According to rev-vdW-DF2, WSeTe [P$\bar{6}$m2] has a unit cell volume of 275.1 Å³ and a number of atoms in the cell of 12.
According to r2SCAN+U, CsBa2NiO4 [P4/mbm] has a conventional cell volume of 315.5 Å³ and a number of atoms in the cell of 16.
According to EAM (force field), L12 PdCu$_{3}$ has a unit cell volume (Z = 1) of 50.67 Å³.
At the LDA level, ordered CdSe$_{0.5}$Te$_{0.5}$ [P3m1] shows a unit cell volume (12 atoms) of 362.5 Å³ and a volume per atom of 30.21 Å³.